Formula; Space group; Functional; Result
YIn3N4; #221; MS2; "cell volume V 105.4 Å³; number of formula units Z 1"
W3Ru; #221; AM05; "unit cell volume 60.07 Å³; number of formula units Z 1"
bcc vanadium metal; -; r2SCAN meta-GGA; "cell volume V 26.52 Å³; number of atoms in the cell 2"
zinc(II) selenide; #136; r2SCAN meta-GGA; "cell volume V (Z = 4) 191.2 Å³; volume per atom 23.90 Å³"
Ti2Ge3C5; #160; PET-OMAD-S (machine-learned potential); "unit cell volume (hexagonal axes, Z = 3) 369.8 Å³; volume per atom 12.33 Å³"
CaCr2S4; #74; r2SCAN meta-GGA; "cell volume V 547.1 Å³; number of formula units Z 4; volume per atom 19.54 Å³"
CaMgPH; #166; MACE-MPA-0+D3(BJ) (machine-learned potential); unit-cell volume (hexagonal axes, 24 atoms) 425.2 Å³
Mn2FePd5; I4/mmm; r2SCAN meta-GGA; cell volume (Z = 2) 233.6 Å³